Simulation summary

* Co₁₇H₃Y₂ [#166]: DFT-r2SCAN nearest neighbours (Co–H) 1.82 Å, nearest neighbours (Co–Co) 2.31 Å, nearest neighbours (Y–H) 2.41 Å
* CdGa4P4S [R3m]: DFT-r2SCAN volume 21.1 Å³/atom